ZrAsO4 [Cm] by r²SCAN -> heat capacity per unit mass at constant volume and 298 K 0.482 J/(g K)
ScZrBi [I4/mmm] by r²SCAN -> unit cell dimension a 4.242 Å, unit-cell parameter c 16.21 Å, D_calc 7.862 g cm⁻³, mean nearest-neighbor separation 3.009 Å